crystal  symmetry  functional  result
F2 Mn1 O8 P2 V1  P-1, no. 2  r2SCAN+U  magnetic moment 0.00 μB per formula unit
Al2 H1 Ni2 Pt4  Pm, no. 6  DFT-r2SCAN  net magnetic moment 0.00 μB per formula unit